Simulation summary

Compound & Symmetry & Method & Result & expt. \\
\hline
Ba2Fe2O5 & Pmna & r2SCAN+rVV10 & density ρ 6.06 g/cc; E_coh 5.52 eV per atom & - \\
AcBN2 & Cmc21 & r2SCAN meta-GGA & density ρ 7.62 g/cc; E_compound − E_competing phases 43 meV atom⁻¹; E_coh 6.28 eV per atom & - \\
In2AlAs3 & Imm2 & DFT (PBEsol) & density ρ 5.070 g/cc; mean NN distance 2.517 Å; a 4.204 Å; b-axis length 12.61 Å; unit cell dimension c 5.949 Å; Al-site bond length averaged over the 4 nearest neighbours 2.473 Å & - \\
orthorhombic SrCu2As4 & Fddd & r2SCAN meta-GGA & density ρ 5.66 g/cc; E_coh 3.41 eV per atom; DOS at E_F 0.23 per eV per atom & - \\
orthorhombic SrHfTe3 & Pnma & r2SCAN+rVV10 & density ρ 6.81 g/cc; E_coh 4.58 eV per atom; DOS at E_F 0.03 per eV per atom & - \\
MgAgSb & P-62m & r2SCAN meta-GGA & density ρ 6.26 g/cc; E_compound − E_competing phases 91 meV atom⁻¹; E_coh 2.57 eV per atom; DOS at E_F 0.12 per eV per atom & - \\
monoclinic Cs2U2O7 & C2/m & r2SCAN+U & density ρ 6.48 g/cc; E_compound − E_competing phases 0 meV atom⁻¹ & - \\
cubic RaPt2 & Fd-3m & r2SCAN meta-GGA & density ρ 15.31 g/cc; E_compound − E_competing phases 29 meV atom⁻¹; E_coh 4.96 eV per atom; DOS at E_F 0.49 per eV per atom & - \\
rhombohedral CsCrF6 & R3m & r2SCAN+U & density ρ 2.75 g/cc; E_compound − E_competing phases 32 meV atom⁻¹ & - \\
tetragonal LiTbCr2O8 & P-4n2 & r2SCAN meta-GGA & density ρ 3.78 g/cc; E_compound − E_competing phases -4 meV atom⁻¹ & - \\
monoclinic Na5Mg3Mn2Se10 & C2/m & r2SCAN meta-GGA & density ρ 4.15 g/cc; E_compound − E_competing phases 34 meV atom⁻¹; E_coh 3.22 eV per atom; DOS at E_F 0.29 per eV per atom & - \\
tetragonal MgNi2H3 & I4/mmm & r2SCAN meta-GGA & density ρ 5.18 g/cc; E_coh 3.19 eV per atom; DOS at E_F 0.18 per eV per atom & - \\
orthorhombic In & Cmce & DFT (PBEsol) & density ρ 6.739 g/cc; mean NN distance 2.839 Å; a 5.164 Å; b-axis length 8.693 Å; unit cell dimension c 5.042 Å; In-site bond length averaged over the 7 nearest neighbours 3.050 Å & In (face-centred tetragonal, I4/mmm): density = 7.3 g/cm³ (293 K) \\
tetragonal Rh2Ag5AlSi2 & P4/mmm & r2SCAN meta-GGA & density ρ 8.90 g/cc; E_compound − E_competing phases 165 meV atom⁻¹; E_coh 4.05 eV per atom; DOS at E_F 0.34 per eV per atom & - \\
hexagonal LuAuGe & P63mc & DFT (PBE) & density ρ 12.05 g/cc; E_compound − E_competing phases -45 meV atom⁻¹; E_coh 4.40 eV per atom; DOS at E_F 0.15 per eV per atom & - \\
tetragonal Ti2Ni2Sn & P4/mbm & r2SCAN meta-GGA & density ρ 7.48 g/cc; E_compound − E_competing phases 43 meV atom⁻¹; E_coh 4.85 eV per atom; DOS at E_F 0.54 per eV per atom & - \\